Rb2NpSe3 in C2/m by r2SCAN+rVV10 => unit cell volume (Z = 4) 791.3 Å³
barite (barium sulfate) by MS2 => unit cell volume 348.5 Å³, number of formula units Z 4, volume per atom 14.52 Å³